1. HfTi<sub>2</sub> (space group P-62m, #189): r2SCAN enthalpy of formation 0.03 eV/atom
2. C<sub>5</sub>H<sub>5</sub>BrN<sub>2</sub> (space group P2<sub>1</sub>/c, #14): r2SCAN+rVV10 electron effective mass m<sub>n</sub>* (density of states) 9.1 m_e, N<sub>c</sub> at 300 K 6.9e+20 per cm³, energy separation to the next conduction band 0.00 eV, hole eff. mass 24 m_e, m<sub>dh</sub>* 15 m_e, effective density of states in the valence band at 300 K 1.5e+21 per cm³
3. C4H2Cl2N4O2 (space group C2/c), S on O's site, site 8f at 0.02 0.16 0.08: DD-RSH-CAM (+1/0) level relative to the valence band maximum 0.88 eV, donor ionization energy (+1/0) 4.36 eV
4. Ba2Mg4ZnIn3 (space group P-4m2): r2SCAN worst-axis ρ<sub>0λ</sub> 23.5 ×10⁻¹⁶ Ω m²
5. Be<sub>2</sub>Sn<sub>2</sub>PAs<sub>3</sub> (space group C2, #5), ε<sub>biax</sub> = +3% in the (001) plane: rMS-RPBEl energy relative to the unstrained structure 15.46 meV/atom, ⟨σ<sub>∥</sub>⟩ (tension positive) 3.688 GPa
6. Pt<sub>4</sub>Sb<sub>3</sub>As (space group P-6m2, #187): r2SCAN reflectivity for light of wavelength 450 nm 61 %, reflectivity for light of wavelength 550 nm 66 %, reflectivity for light of wavelength 633 nm 72 %, reflectivity for light of wavelength 650 nm 73 %
7. Ca3Rh6Sn5 (space group Pmmn): r2SCAN calculated band gap 0.00 eV
8. SrPtAu11 (space group C2/m): r2SCAN shortest Au–Au distance 2.73 Å, Pt–Au nearest-neighbor distance 2.78 Å, Sr–Au nearest-neighbor distance 3.26 Å
9. amorphous Ta2O5, interstitial Cu, mean over sites, Fermi level at the valence band's top, against fcc Cu: r2SCAN (remark: the same calculation in HSE06 failed its lab check; a learned potential made the glass) formation energy of the defect with charge +3 -3.55 eV, formation energy of the defect with charge +2 -3.18 eV, formation energy of the defect with charge +1 -1.54 eV, formation energy of the defect with charge 0 2.08 eV, formation energy of the defect with charge -1 5.62 eV
10. LaFBr<sub>2</sub> (space group P6<sub>3</sub>/mmc, #194), uniaxial strain ε = +1.5% along [11-20]: BEEF-vdW (remark: without LO-TO splitting) top zone-centre optical mode 280 cm-1
11. Co2TaAl (space group P4/mmm): r2SCAN mean atomic volume 13.1 Å^3/atom
12. neodymium perchlorate (space group P6<sub>3</sub>/m, #176): r2SCAN (remark: 4f levels left out) energy above hull (E<sub>hull</sub>) 106 meV/atom, ρ<sub>calc</sub> 3.33 g cm⁻³